Simulation summary

ZrNbGe (I4/mmm, tetragonal)
functional: PBEsol+DMFT
Sommerfeld parameter γ: 3.705 mJ/(mol K²)

Mg3Ga8 (Immm, orthorhombic)
functional: DFT-r2SCAN
hull distance: 94 meV per atom
cohesive energy (E_coh): 2.57 eV per atom
D(E_F): 0.30 per eV per atom
band-structure Sommerfeld coefficient γ_band: 7.9 mJ/(mol K²)
mass density: 4.90 g/cc

La3Ni2Zn (P21/c)
functional: DFT-r2SCAN
hull distance: 24 meV per atom
cohesive energy (E_coh): 4.03 eV per atom
D(E_F): 0.74 per eV per atom
band-structure Sommerfeld coefficient γ_band: 10.50 mJ/(mol K²)
mass density: 7.20 g/cc

La2NiAg (P4/mmm)
functional: DFT-r2SCAN
hull distance: 53 meV per atom
cohesive energy (E_coh): 4.06 eV per atom
D(E_F): 1.11 per eV per atom
band-structure Sommerfeld coefficient γ_band: 10.44 mJ/(mol K²)
mass density: 7.45 g/cc

amorphous B70Ca30 oxide
functional: r²SCAN+rVV10
remark: a learned potential made the glass
vibrational entropy S_vib at room temperature: 1.76 k_B per atom
zero-point vibrational energy (ZPVE): 112 meV per atom

NiV2Se6 (C2/m, monoclinic)
functional: PBEsol+DMFT
Sommerfeld parameter γ: 7.704 mJ/(mol K²)

Li15Pd4 (I-43d, cubic)
functional: DFT-r2SCAN
hull distance: 0.0 meV per atom
cohesive energy (E_coh): 2.34 eV per atom
D(E_F): 0.28 per eV per atom
band-structure Sommerfeld coefficient γ_band: 12.3 mJ/(mol K²)
mass density: 2.95 g/cc

Nb6VRh (Pm-3, cubic)
functional: DFT-r2SCAN
hull distance: 35 meV per atom
cohesive energy (E_coh): 6.23 eV per atom
D(E_F): 1.01 per eV per atom
band-structure Sommerfeld coefficient γ_band: 19.04 mJ/(mol K²)
mass density: 8.59 g/cc

tavorite-type LiNi(SO4)F
functional: r²SCAN+U
C_V at 50 K: 19.2 J/(mol K)
C_V at 100 K: 56.0 J/(mol K)
C_V at 200 K: 107.2 J/(mol K)
C_V at 298 K: 136.0 J/(mol K)
C_V at 600 K: 175.2 J/(mol K)
C_V at 1000 K: 189.6 J/(mol K)

CrFe2Co (I-4m2, tetragonal)
functional: PBEsol+DMFT
Sommerfeld parameter γ: 22.740 mJ/(mol K²)

Zn3Al2SeS5 (R3)
functional: DFT-r2SCAN
S_vib at 50 K: 31 J/(mol K)
S_vib at 100 K: 96 J/(mol K)
S_vib at 200 K: 217 J/(mol K)
S_vib at 298 K: 307 J/(mol K)
S_vib at 600 K: 486 J/(mol K)
S_vib at 1000 K: 624 J/(mol K)

CsZn2MnI8 (R-3, rhombohedral)
functional: r²SCAN+U+rVV10
hull distance: 72 meV per atom
D(E_F): 0.82 per eV per atom
band-structure Sommerfeld coefficient γ_band: 23.0 mJ/(mol K²)
mass density: 4.96 g/cc
formation energy per atom including spin-orbit coupling: -0.792 eV per atom

CuMn3I8 (C2/m)
functional: r²SCAN+U+rVV10
hull distance: 31 meV per atom
D(E_F): 0.23 per eV per atom
band-structure Sommerfeld coefficient γ_band: 6.6 mJ/(mol K²)
mass density: 5.23 g/cc
formation energy per atom including spin-orbit coupling: -0.634 eV per atom

W2Co (Fmmm, orthorhombic)
functional: DFT-r2SCAN
lowest optical phonon frequency at Γ (imaginary shown as negative): 99.00 cm⁻¹
average linear thermal expansion coefficient at room temperature: 6.021 ppm/K
mode-averaged Grüneisen parameter at room temperature: 1.932
constant-pressure heat capacity at room temperature: 72.36 J/(mol K)
absolute entropy at 298.15 K: 97.68 J/(mol K)

MgZr3 (I4/mmm)
functional: DFT-r2SCAN
hull distance: 51 meV per atom
cohesive energy (E_coh): 4.66 eV per atom
D(E_F): 0.79 per eV per atom
band-structure Sommerfeld coefficient γ_band: 7.48 mJ/(mol K²)
mass density: 5.51 g/cc

Ag2HgSnSeS3 (Cm, monoclinic)
functional: r²SCAN+rVV10, harmonic
upper-to-lower edge frequency ratio of the lowest phonon band gap (r2SCAN, 1 if no gap): 1.17
zero-point vibrational energy (ZPVE) from the r2SCAN meta-GGA: 28.0 meV per atom
vibrational contribution to the entropy at 298 K using the r²SCAN functional: 342.4 J/(mol K)

La2RhAl (Amm2, orthorhombic)
functional: DFT-r2SCAN
hull distance: 84 meV per atom
cohesive energy (E_coh): 4.81 eV per atom
D(E_F): 0.80 per eV per atom
band-structure Sommerfeld coefficient γ_band: 7.56 mJ/(mol K²)
mass density: 6.47 g/cc

Mg2Zn2In3 (Cmmm, orthorhombic)
functional: DFT-r2SCAN
hull distance: 63 meV per atom
cohesive energy (E_coh): 1.99 eV per atom
D(E_F): 0.35 per eV per atom
band-structure Sommerfeld coefficient γ_band: 5.67 mJ/(mol K²)
mass density: 5.85 g/cc

Mn(SO2)2(AsF6)2 (Fdd2, orthorhombic)
functional: r²SCAN+U
S_vib at 50 K: 105 J/(mol K)
S_vib at 100 K: 227 J/(mol K)
S_vib at 200 K: 420 J/(mol K)
S_vib at 298 K: 567 J/(mol K)
S_vib at 600 K: 878 J/(mol K)
S_vib at 1000 K: 1130 J/(mol K)

Ag2PtF6 (R-3)
functional: r²SCAN+rVV10
C_V at 50 K: 63.9 J/(mol K)
C_V at 100 K: 114.3 J/(mol K)
C_V at 200 K: 167.4 J/(mol K)
C_V at 298 K: 191.7 J/(mol K)
C_V at 600 K: 214.2 J/(mol K)
C_V at 1000 K: 220.5 J/(mol K)

RuSi2 (Cmce, orthorhombic)
functional: r²SCAN, harmonic
upper-to-lower edge frequency ratio of the lowest phonon band gap (r2SCAN, 1 if no gap): 1
zero-point vibrational energy (ZPVE) from the r2SCAN meta-GGA: 56.1 meV per atom
vibrational contribution to the entropy at 298 K using the r²SCAN functional: 58.5 J/(mol K)

Heusler Co2MnGe
functional: DFT-r2SCAN
heat capacity at constant pressure (T = 300 K): 93.2 J/(mol K)
specific heat capacity at room temperature: 0.380 J/(g K)
electronic heat capacity: 0.8 J/(mol K)

RhGa6 (C2/c, monoclinic)
functional: DFT-r2SCAN
hull distance: 82 meV per atom
cohesive energy (E_coh): 3.40 eV per atom
D(E_F): 0.32 per eV per atom
band-structure Sommerfeld coefficient γ_band: 5.25 mJ/(mol K²)
mass density: 7.59 g/cc

Mg2Mo3O8 (C2/m, monoclinic)
functional: PBEsol+DMFT
Sommerfeld parameter γ: 6.28 mJ/(mol K²)